{"formula": "BiAgK2", "sg": "#63", "case": "p-type transport", "xc": "HSE06+SOC", "Seebeck coefficient at 900 K (doping 1e+18 per cm³) [μV/K]": 685, "Seebeck coefficient at 900 K (doping 1e+19 per cm³) [μV/K]": 554, "Seebeck coefficient at 900 K (doping 1e+20 per cm³) [μV/K]": 357, "Seebeck coefficient at 900 K (doping 1e+21 per cm³) [μV/K]": 166}
{"formula": "BiCaSbO6", "sg": "#163", "case": "p-type transport", "xc": "r2SCAN+SOC", "remark": "The holes are so heavy that they may hop rather than move in bands, which the calculation assumes", "Seebeck coefficient at 900 K (doping 1e+18 per cm³) [μV/K]": 876, "Seebeck coefficient at 900 K (doping 1e+19 per cm³) [μV/K]": 678, "Seebeck coefficient at 900 K (doping 1e+20 per cm³) [μV/K]": 480, "Seebeck coefficient at 900 K (doping 1e+21 per cm³) [μV/K]": 283}
{"formula": "MgZrO3", "sg": "R-3", "case": "electrons", "xc": "HSE06+SOC", "Seebeck coefficient at 900 K (doping 1e+18 per cm³) [μV/K]": -848, "Seebeck coefficient at 900 K (doping 1e+19 per cm³) [μV/K]": -650, "Seebeck coefficient at 900 K (doping 1e+20 per cm³) [μV/K]": -451, "Seebeck coefficient at 900 K (doping 1e+21 per cm³) [μV/K]": -250}
{"formula": "barium tetratitanate", "sg": "#59", "case": "electron carriers", "xc": "r2SCAN+SOC", "Seebeck coefficient at 900 K (doping 1e+18 per cm³) [μV/K]": -779, "Seebeck coefficient at 900 K (doping 1e+19 per cm³) [μV/K]": -580, "Seebeck coefficient at 900 K (doping 1e+20 per cm³) [μV/K]": -383, "Seebeck coefficient at 900 K (doping 1e+21 per cm³) [μV/K]": -196}
{"formula": "VCuO4", "sg": "#74", "case": "p-type transport", "xc": "HSE06+SOC", "Seebeck coefficient at 900 K (doping 1e+18 per cm³) [μV/K]": 766, "Seebeck coefficient at 900 K (doping 1e+19 per cm³) [μV/K]": 568, "Seebeck coefficient at 900 K (doping 1e+20 per cm³) [μV/K]": 371, "Seebeck coefficient at 900 K (doping 1e+21 per cm³) [μV/K]": 187}
{"formula": "Au2SbS2", "sg": "C2/m", "case": "electrons", "xc": "r2SCAN+SOC", "remark": "The undoped crystal's own electrons and holes change the coefficient by 10 μV/K or more up to 10¹⁹ per cm³ at 900 K, and the second set's often at heavier doping and lower temperature too. Those values hang on the gap, and on giving electrons and holes the same relaxation time. r2SCAN usually makes a gap too narrow. HSE06 gives these bands a gap of 1.18 eV", "Seebeck coefficient at 900 K (doping 1e+18 per cm³) [μV/K]": -376, "Seebeck coefficient at 900 K (doping 1e+19 per cm³) [μV/K]": -374, "Seebeck coefficient at 900 K (doping 1e+20 per cm³) [μV/K]": -189, "Seebeck coefficient at 900 K (doping 1e+21 per cm³) [μV/K]": -51}
{"formula": "α′-gallium(III) sulfide", "sg": "#9", "case": "p-type transport", "xc": "r2SCAN+SOC", "Seebeck coefficient at 900 K (doping 1e+18 per cm³) [μV/K]": 747, "Seebeck coefficient at 900 K (doping 1e+19 per cm³) [μV/K]": 548, "Seebeck coefficient at 900 K (doping 1e+20 per cm³) [μV/K]": 351, "Seebeck coefficient at 900 K (doping 1e+21 per cm³) [μV/K]": 158}
{"formula": "Bi2HoO4Br", "sg": "#123", "case": "electron carriers", "xc": "HSE", "Seebeck coefficient at 900 K (doping 1e+18 per cm³) [μV/K]": -473, "Seebeck coefficient at 900 K (doping 1e+19 per cm³) [μV/K]": -278, "Seebeck coefficient at 900 K (doping 1e+20 per cm³) [μV/K]": -112}
{"formula": "Ga4GeSb2Te", "sg": "#121", "case": "p-type transport", "xc": "r2SCAN+SOC", "remark": "The undoped crystal's own electrons and holes change the coefficient by 10 μV/K or more up to 10¹⁸ per cm³ at 600 K and up to 10¹⁹ at 900 K, and the second set's often at heavier doping and lower temperature too. Those values, of which some even have their sign reversed, hang on the gap, and on giving electrons and holes the same relaxation time. r2SCAN usually makes a gap too narrow. HSE06 gives these bands a gap of 0.74 eV", "Seebeck coefficient at 900 K (doping 1e+18 per cm³) [μV/K]": -77, "Seebeck coefficient at 900 K (doping 1e+19 per cm³) [μV/K]": 274, "Seebeck coefficient at 900 K (doping 1e+20 per cm³) [μV/K]": 195, "Seebeck coefficient at 900 K (doping 1e+21 per cm³) [μV/K]": 83}
{"formula": "magnesium sulfide", "sg": "#160", "case": "p-type transport", "xc": "r2SCAN+SOC", "Seebeck coefficient at 900 K (doping 1e+18 per cm³) [μV/K]": 816, "Seebeck coefficient at 900 K (doping 1e+19 per cm³) [μV/K]": 618, "Seebeck coefficient at 900 K (doping 1e+20 per cm³) [μV/K]": 421, "Seebeck coefficient at 900 K (doping 1e+21 per cm³) [μV/K]": 236}
{"formula": "TiCa4N4", "sg": "#2", "case": "electron carriers", "xc": "HSE06+SOC", "Seebeck coefficient at 900 K (doping 1e+18 per cm³) [μV/K]": -562, "Seebeck coefficient at 900 K (doping 1e+19 per cm³) [μV/K]": -365, "Seebeck coefficient at 900 K (doping 1e+20 per cm³) [μV/K]": -181, "Seebeck coefficient at 900 K (doping 1e+21 per cm³) [μV/K]": -67}
{"formula": "HT-TiPtGe", "sg": "Pnma", "case": "holes", "xc": "r2SCAN+SOC", "remark": "The undoped crystal's own electrons and holes change the coefficient by 10 μV/K or more up to 10²⁰ per cm³ at 300 K, up to 10²¹ at 600 K and up to 10²¹ at 900 K, and the second set's often at heavier doping and lower temperature too. Those values hang on the overlap, and on giving electrons and holes the same relaxation time. HSE06 gives these bands no gap", "Seebeck coefficient at 900 K (doping 1e+18 per cm³) [μV/K]": 12, "Seebeck coefficient at 900 K (doping 1e+19 per cm³) [μV/K]": 12, "Seebeck coefficient at 900 K (doping 1e+20 per cm³) [μV/K]": 18, "Seebeck coefficient at 900 K (doping 1e+21 per cm³) [μV/K]": 59}
{"formula": "TiMgSiO5", "sg": "#9", "case": "electron carriers", "xc": "r2SCAN+SOC", "Seebeck coefficient at 900 K (doping 1e+18 per cm³) [μV/K]": -853, "Seebeck coefficient at 900 K (doping 1e+19 per cm³) [μV/K]": -655, "Seebeck coefficient at 900 K (doping 1e+20 per cm³) [μV/K]": -457, "Seebeck coefficient at 900 K (doping 1e+21 per cm³) [μV/K]": -263}
{"formula": "Ga2Ta3", "sg": "#127", "case": "electron carriers", "xc": "r2SCAN+SOC", "remark": "The undoped crystal's own electrons and holes change the coefficient by 10 μV/K or more up to 10²¹ per cm³ at 300 K, up to 10²¹ at 600 K and up to 10²¹ at 900 K, and the second set's often at heavier doping and lower temperature too. Those values, of which some even have their sign reversed, hang on the overlap, and on giving electrons and holes the same relaxation time. HSE06 gives these bands no gap", "Seebeck coefficient at 900 K (doping 1e+18 per cm³) [μV/K]": 24, "Seebeck coefficient at 900 K (doping 1e+19 per cm³) [μV/K]": 24, "Seebeck coefficient at 900 K (doping 1e+20 per cm³) [μV/K]": 24, "Seebeck coefficient at 900 K (doping 1e+21 per cm³) [μV/K]": 25}
{"formula": "half-Heusler BiNiDy", "case": "electron carriers", "xc": "HSE", "Seebeck coefficient at 900 K (doping 1e+18 per cm³) [μV/K]": 30, "Seebeck coefficient at 900 K (doping 1e+19 per cm³) [μV/K]": -38, "Seebeck coefficient at 900 K (doping 1e+20 per cm³) [μV/K]": -257, "Seebeck coefficient at 900 K (doping 1e+21 per cm³) [μV/K]": -118}
{"formula": "Bi2Sr5OS", "sg": "#123", "case": "electron carriers", "xc": "r2SCAN+SOC", "remark": "The undoped crystal's own electrons and holes change the coefficient by 10 μV/K or more up to 10¹⁸ per cm³ at 900 K, and the second set's often at heavier doping and lower temperature too. Those values hang on the gap, and on giving electrons and holes the same relaxation time. r2SCAN usually makes a gap too narrow", "Seebeck coefficient at 900 K (doping 1e+18 per cm³) [μV/K]": -408, "Seebeck coefficient at 900 K (doping 1e+19 per cm³) [μV/K]": -356, "Seebeck coefficient at 900 K (doping 1e+20 per cm³) [μV/K]": -191, "Seebeck coefficient at 900 K (doping 1e+21 per cm³) [μV/K]": -97}
{"formula": "Ba5Ta4O15", "sg": "P-3m1", "case": "electrons", "xc": "r2SCAN+SOC", "Seebeck coefficient at 900 K (doping 1e+18 per cm³) [μV/K]": -712, "Seebeck coefficient at 900 K (doping 1e+19 per cm³) [μV/K]": -514, "Seebeck coefficient at 900 K (doping 1e+20 per cm³) [μV/K]": -320, "Seebeck coefficient at 900 K (doping 1e+21 per cm³) [μV/K]": -152}
{"formula": "silver indium telluride", "sg": "#115", "case": "p-type transport", "xc": "r2SCAN+SOC", "remark": "The undoped crystal's own electrons and holes change the coefficient by 10 μV/K or more up to 10¹⁸ per cm³ at 300 K, up to 10¹⁹ at 600 K and up to 10²⁰ at 900 K, and the second set's often at heavier doping and lower temperature too. Those values, of which some even have their sign reversed, hang on the gap, and on giving electrons and holes the same relaxation time. r2SCAN usually makes a gap too narrow. HSE06 gives these bands a gap of 0.45 eV", "Seebeck coefficient at 900 K (doping 1e+18 per cm³) [μV/K]": -97, "Seebeck coefficient at 900 K (doping 1e+19 per cm³) [μV/K]": 49, "Seebeck coefficient at 900 K (doping 1e+20 per cm³) [μV/K]": 223, "Seebeck coefficient at 900 K (doping 1e+21 per cm³) [μV/K]": 109}
{"formula": "ZrBa4N4", "sg": "#2", "case": "p-type transport", "xc": "r2SCAN+SOC", "remark": "The undoped crystal's own electrons and holes change the coefficient by 10 μV/K or more up to 10¹⁸ per cm³ at 900 K, and the second set's often at heavier doping and lower temperature too. Those values hang on the gap, and on giving electrons and holes the same relaxation time. r2SCAN usually makes a gap too narrow", "Seebeck coefficient at 900 K (doping 1e+18 per cm³) [μV/K]": 690, "Seebeck coefficient at 900 K (doping 1e+19 per cm³) [μV/K]": 523, "Seebeck coefficient at 900 K (doping 1e+20 per cm³) [μV/K]": 327, "Seebeck coefficient at 900 K (doping 1e+21 per cm³) [μV/K]": 144}
{"formula": "PtP2O6", "sg": "Pmna", "case": "electrons", "xc": "r2SCAN+SOC", "Seebeck coefficient at 900 K (doping 1e+18 per cm³) [μV/K]": -804, "Seebeck coefficient at 900 K (doping 1e+19 per cm³) [μV/K]": -605, "Seebeck coefficient at 900 K (doping 1e+20 per cm³) [μV/K]": -406, "Seebeck coefficient at 900 K (doping 1e+21 per cm³) [μV/K]": -206}
{"formula": "zinc hexafluorostannate", "sg": "#148", "case": "electron carriers", "xc": "HSE06+SOC", "Seebeck coefficient at 900 K (doping 1e+18 per cm³) [μV/K]": -557, "Seebeck coefficient at 900 K (doping 1e+19 per cm³) [μV/K]": -360, "Seebeck coefficient at 900 K (doping 1e+20 per cm³) [μV/K]": -174}
{"formula": "Bi3SbTe6", "sg": "#11", "case": "p-type transport", "xc": "r2SCAN+SOC", "remark": "The undoped crystal's own electrons and holes change the coefficient by 10 μV/K or more up to 10¹⁹ per cm³ at 600 K and up to 10²⁰ at 900 K, and the second set's often at heavier doping and lower temperature too. Those values, of which some even have their sign reversed, hang on the gap, and on giving electrons and holes the same relaxation time. r2SCAN usually makes a gap too narrow. HSE06 gives these bands a gap of 0.48 eV", "Seebeck coefficient at 900 K (doping 1e+20 per cm³) [μV/K]": 204, "Seebeck coefficient at 900 K (doping 1e+21 per cm³) [μV/K]": 121}
{"formula": "tin(IV) pyrophosphate", "sg": "#2", "case": "electron carriers", "xc": "r2SCAN+SOC", "Seebeck coefficient at 900 K (doping 1e+18 per cm³) [μV/K]": -586, "Seebeck coefficient at 900 K (doping 1e+19 per cm³) [μV/K]": -388, "Seebeck coefficient at 900 K (doping 1e+20 per cm³) [μV/K]": -199, "Seebeck coefficient at 900 K (doping 1e+21 per cm³) [μV/K]": -54}
{"formula": "SrBa2BN3", "sg": "#123", "case": "electron carriers", "xc": "HSE06+SOC", "Seebeck coefficient at 900 K (doping 1e+18 per cm³) [μV/K]": -565, "Seebeck coefficient at 900 K (doping 1e+19 per cm³) [μV/K]": -369, "Seebeck coefficient at 900 K (doping 1e+20 per cm³) [μV/K]": -190, "Seebeck coefficient at 900 K (doping 1e+21 per cm³) [μV/K]": -112}
{"formula": "InBiBa2Se5", "sg": "#36", "case": "electron carriers", "xc": "r2SCAN+SOC", "Seebeck coefficient at 900 K (doping 1e+18 per cm³) [μV/K]": -622, "Seebeck coefficient at 900 K (doping 1e+19 per cm³) [μV/K]": -425, "Seebeck coefficient at 900 K (doping 1e+20 per cm³) [μV/K]": -234, "Seebeck coefficient at 900 K (doping 1e+21 per cm³) [μV/K]": -68}
{"formula": "SrSiN2", "sg": "P21/c", "case": "electrons", "xc": "r2SCAN+SOC", "Seebeck coefficient at 900 K (doping 1e+18 per cm³) [μV/K]": -648, "Seebeck coefficient at 900 K (doping 1e+19 per cm³) [μV/K]": -452, "Seebeck coefficient at 900 K (doping 1e+20 per cm³) [μV/K]": -272, "Seebeck coefficient at 900 K (doping 1e+21 per cm³) [μV/K]": -136}
{"formula": "BaPt2P3", "sg": "P21/c", "case": "electrons", "xc": "r2SCAN+SOC", "remark": "The undoped crystal's own electrons and holes change the coefficient by 10 μV/K or more up to 10¹⁸ per cm³ at 300 K, up to 10²⁰ at 600 K and up to 10²⁰ at 900 K, and the second set's often at heavier doping and lower temperature too. Those values, of which some even have their sign reversed, hang on the gap, and on giving electrons and holes the same relaxation time. r2SCAN usually makes a gap too narrow. HSE06 gives these bands a gap of 0.46 eV", "Seebeck coefficient at 900 K (doping 1e+18 per cm³) [μV/K]": 9, "Seebeck coefficient at 900 K (doping 1e+19 per cm³) [μV/K]": -8, "Seebeck coefficient at 900 K (doping 1e+20 per cm³) [μV/K]": -140, "Seebeck coefficient at 900 K (doping 1e+21 per cm³) [μV/K]": -111}
{"formula": "HgCu2SiSe4", "sg": "#121", "case": "electron carriers", "xc": "HSE06+SOC", "Seebeck coefficient at 900 K (doping 1e+18 per cm³) [μV/K]": -379, "Seebeck coefficient at 900 K (doping 1e+19 per cm³) [μV/K]": -204, "Seebeck coefficient at 900 K (doping 1e+20 per cm³) [μV/K]": -114}
{"formula": "laurionite-type barium hydroxychloride", "case": "electron carriers", "xc": "r2SCAN+SOC", "Seebeck coefficient at 900 K (doping 1e+18 per cm³) [μV/K]": -578, "Seebeck coefficient at 900 K (doping 1e+19 per cm³) [μV/K]": -381, "Seebeck coefficient at 900 K (doping 1e+20 per cm³) [μV/K]": -198, "Seebeck coefficient at 900 K (doping 1e+21 per cm³) [μV/K]": -107}
{"formula": "calcium magnesium pyrophosphate", "sg": "#2", "case": "electron carriers", "xc": "r2SCAN+SOC", "Seebeck coefficient at 900 K (doping 1e+18 per cm³) [μV/K]": -548, "Seebeck coefficient at 900 K (doping 1e+19 per cm³) [μV/K]": -351, "Seebeck coefficient at 900 K (doping 1e+20 per cm³) [μV/K]": -167}
{"formula": "monoclinic WO3", "sg": "P21/c", "case": "holes", "xc": "HSE06+SOC", "Seebeck coefficient at 900 K (doping 1e+18 per cm³) [μV/K]": 860, "Seebeck coefficient at 900 K (doping 1e+19 per cm³) [μV/K]": 662, "Seebeck coefficient at 900 K (doping 1e+20 per cm³) [μV/K]": 463, "Seebeck coefficient at 900 K (doping 1e+21 per cm³) [μV/K]": 267}
{"formula": "Sr7ZrB6O18", "sg": "#148", "case": "electron carriers", "xc": "HSE06+SOC", "Seebeck coefficient at 900 K (doping 1e+18 per cm³) [μV/K]": -696, "Seebeck coefficient at 900 K (doping 1e+19 per cm³) [μV/K]": -498, "Seebeck coefficient at 900 K (doping 1e+20 per cm³) [μV/K]": -301, "Seebeck coefficient at 900 K (doping 1e+21 per cm³) [μV/K]": -116}